Sc<sub>2</sub>V<sub>3</sub>Cu [R-3m] | r2SCAN | unit cell volume (hexagonal axes): 289.7 Å³ | number of atoms in the cell: 18
LiCd2InSe4 [I-42m] | r2SCAN+rVV10 | unit cell volume: 433.6 Å³ | number of formula units Z: 2
zinc-blende AlP | AM05 | unit cell volume: 165.4 Å³ | number of atoms in the cell: 8
TaTiSi [P-62m] | PBEsol | unit cell volume: 138.5 Å³ | number of atoms in the cell: 9
MgCdZn<sub>3</sub>Te<sub>5</sub> [R3m] | PET-MAD-S 1.6 (machine-learned potential) | unit cell volume (hexagonal axes): 923.6 Å³ | number of formula units Z: 3
WNb<sub>5</sub>Al<sub>2</sub> [P-4m2] | HSE06 | unit cell volume: 135.0 Å³ | number of formula units Z: 1
ZnGaSnBi<sub>3</sub> [Imm2] | HSE06 | unit cell volume: 408.1 Å³ | number of formula units Z: 2 | volume per atom: 34.01 Å³
Sn<sub>2</sub>Si<sub>3</sub> [Imm2] | optB88-vdW | unit cell volume: 526.4 Å³ | number of formula units Z: 4
Mg<sub>2</sub>Hg<sub>2</sub>SSe<sub>3</sub> [P3m1] | LDA+SOC | unit cell volume: 204.6 Å³ | number of formula units Z: 1
Ir<sub>2</sub>SbAsS<sub>2</sub> [P2<sub>1</sub>] | PET-OMAD-S (machine-learned potential) | unit cell volume: 206.5 Å³ | number of formula units Z: 2
VWSe<sub>2</sub>Te<sub>2</sub> [P3m1] | rev-vdW-DF2 | unit cell volume: 136.8 Å³ | number of atoms in the cell: 6
ZrPbSi<sub>2</sub>Ge<sub>4</sub> [Pm] | SevenNet-l3i5 (machine-learned potential) (remark: doubtful: it relaxed to a cell whose proportions differ from the given one's by over 8%) | unit cell volume (Z = 2): 370.8 Å³ | volume per atom: 23.17 Å³
Sr<sub>2</sub>VMoO<sub>6</sub> [P2/m] | r2SCAN+U | unit cell volume: 122.1 Å³ | number of atoms in the cell: 10
W3Ta [P4/mmm] | r2SCAN | unit cell volume: 65.49 Å³ | number of atoms in the cell: 4 | volume per atom: 16.37 Å³
CuAu-ordered Ga<sub>2</sub>PAs [P-4m2] | PET-OMAD-S (machine-learned potential) | unit cell volume: 85.47 Å³ | number of formula units Z: 1
Y<sub>2</sub>Sc<sub>4</sub>Ga<sub>3</sub>C<sub>3</sub> [C2/c] | r2SCAN | unit cell volume: 860.2 Å³ | number of atoms in the cell: 48